First-principles data

We ran r2SCAN with HSE06 band edges on a nitrogen-for-oxygen substitution in Ba2SrTeO6 (R-3, #148) (at the allowed chemical potentials that minimize its formation energy) (remark: further charges may be stable) and found that its formation energy with Fermi level at valence band top (charge +1) is 2.20 eV, its formation energy with Fermi level at valence band top (charge 0) is 3.67 eV and its formation energy with Fermi level at valence band top (charge -1) is 6.12 eV. When a chlorine-for-oxygen substitution in KAu(IO3)4 (C2, #5) (4c position, (x, y, z) = (0.12, 0.82, 0.4), μ_i fixed by equilibrium with the crystal's decomposition products) is calculated with r2SCAN with HSE06 band edges, the formation energy with Fermi level at valence band top (charge +1) is -0.17 eV, the formation energy with Fermi level at valence band top (charge 0) is 2.45 eV and the formation energy with Fermi level at valence band top (charge -1) is 5.36 eV.